When orthorhombic Cs2Pt3Se4 (Fmmm, No. 69) is calculated with r2SCAN+rVV10, the pressure shift rate of the highest-frequency vibrational mode is 3.0 cm-1/GPa, the −d ln ω_max/d ln V is 0.30, the γ_min for phonon modes with ω ≥ 50 cm-1 is -0.3 and the elastic bulk modulus is 24 GPa.
We ran DFT (r2SCAN) on TeF4 (P212121) (remark: signs depend on the cell's orientation) and found that its second harmonic generation (SHG) coefficient d14 is -0.71 pm/V.
When Rh3In2Sn (P-3m1) is calculated with DFT (r2SCAN), the 5s orbital population per Sn atom (occupied states) is 1.2, the barycentre of the filled part of the Sn 5s band referenced to the Fermi energy is -8.88 eV, the 5p orbital population per Sn atom (occupied states) is 2.5 and the barycentre of the filled part of the Sn 5p band referenced to the Fermi energy is -4.59 eV.
We ran DFT (PBEsol) on monoclinic GeSe2O6 (P21/c, No. 14) (+1% equibiaxial strain in (100), other strain components zero) and found that its total (electronic + ionic) dielectric constant is 8.3.
We ran r2SCAN+rVV10 on amorphous AsSeS (atomic ratio As:Se:S = 26:41:33) (remark: a learned potential made the glass) and found that its harmonic heat capacity at 100 K is 0.254 J/g·K, its harmonic heat capacity at 150 K is 0.310 J/g·K, its harmonic heat capacity at 200 K is 0.341 J/g·K, its harmonic heat capacity at 250 K is 0.359 J/g·K, its harmonic heat capacity at room temperature is 0.370 J/g·K and its harmonic heat capacity at 400 K is 0.382 J/g·K.
We ran r2SCAN with HSE06 band edges on substitutional Mg on the Y site (MgY) in cubic YSc3O6 (Ia-3, No. 206) (in the growth regime where the defect forms most readily) and found that its defect formation energy ΔHD,q (q = +1, EF = EV) is 1.40 eV, its defect formation energy ΔHD,q (q = 0, EF = EV) is 1.61 eV and its defect formation energy ΔHD,q (q = -1, EF = EV) is 2.52 eV.
When hexagonal CaAl2C2 (P63/mmc, No. 194) is calculated with DFT (r2SCAN), the formation energy per atom is -0.33 eV per atom.
When IGZO glass (Ga:In:Zn = 54:26:20) is calculated with r2SCAN+rVV10 (remark: a learned potential made the glass), the harmonic heat capacity at 500 K is 0.522 J/g·K and the harmonic heat capacity at 600 K is 0.538 J/g·K.
We ran hybrid DFT (HSE06) on a chemically disordered alloy of Bi2Te0.333Se2.667 (R-3m, No. 166) and found that its Eg to the CB edge at the BZ-boundary k-point (0, 0, 1.5) is 1.05 eV.
When monoclinic SrCuIn (P21/m, No. 11) is calculated with DFT (r2SCAN), the Re εr at 633 nm wavelength is -4.8 and the dielectric loss factor ε″ at 633 nm wavelength is 15.
We ran r2SCAN+rVV10 on amorphous In26.5Mg8.7Zn8.2O56.6 (remark: a learned potential made the glass) and found that its material density is 6.03 g/cm³.
When hexagonal Zr6PtGe2 (P-62m, No. 189) is calculated with DFT (r2SCAN), the 4d orbital population per Zr atom (occupied states) is 3.1, the barycentre of the filled part of the Zr 4d band referenced to the Fermi energy is -1.60 eV, the 5d orbital population per Pt atom (occupied states) is 8.7, the barycentre of the filled part of the Pt 5d band referenced to the Fermi energy is -4.39 eV, the 4s orbital population per Ge atom (occupied states) is 1.4 and the barycentre of the filled part of the Ge 4s band referenced to the Fermi energy is -8.66 eV.